Simulation summary

Task: estimate the PBEsol+DMFT result for trigonal MnTaNb (P3m1).
Answer: γ 5.676 mJ/(mol K²)

Q: What does PBEsol+DMFT give for tetragonal Ti2NbAl5 (I4/mmm)?
A: The γ is 14.888 mJ/(mol K²).

Task: estimate the PBEsol+DMFT result for orthorhombic ZrMoSi2 (Pmm2) (remark: doubtful: differences from other cells or methods may come from unequal k-meshes, smearings or other settings).
Answer: γ 4.360 mJ/(mol K²)

Task: estimate the PBEsol+DMFT result for Sc3CoPd2 (P4/mmm).
Answer: γ 13.050 mJ/(mol K²)

Q: What does PBEsol+DMFT give for A15 V3Au?
A: The γ is 38.348 mJ/(mol K²).

Q: What does PBEsol+DMFT give for trigonal Ta2Nb2CN (P3m1)?
A: The γ is 6.552 mJ/(mol K²).

Task: estimate the PBEsol+DMFT result for cubic MnGa12 (Im-3).
Answer: γ 14.47 mJ/(mol K²)

Q: What does PBEsol+DMFT give for trigonal Co2NiCu3 (P3m1)?
A: The γ is 92.34 mJ/(mol K²).

Q: What does PBEsol+DMFT give for orthorhombic Cu2Ti (Cmcm)?
A: The γ is 4.314 mJ/(mol K²).

Task: estimate the PBEsol+DMFT result for TaRu5 (P-62m).
Answer: γ 18.384 mJ/(mol K²)

Q: What does PBEsol+DMFT give for Co3Pt4Cu5 (P3m1)?
A: The γ is 109.22 mJ/(mol K²).

Q: What does PBEsol+DMFT give for TaNbIr4 (P1)?
A: The γ is 10.158 mJ/(mol K²).

Task: estimate the PBEsol+DMFT result for cubic NbPt2 (Fd-3m) (with the lattice vectors of NbCo2).
Answer: γ 5.814 mJ/(mol K²)

Task: estimate the PBEsol+DMFT result for tetragonal triiron boride (Fe3B) (I-42m) ((001)-plane biaxial strain: +3%).
Answer: γ 56.40 mJ/(mol K²)

Q: What does PBEsol+DMFT give for NbWGe (P4/nmm)?
A: The γ is 5.112 mJ/(mol K²).

Task: estimate the PBEsol+DMFT result for TaTi5Fe4Cu2 (I4/mmm).
Answer: γ 28.37 mJ/(mol K²)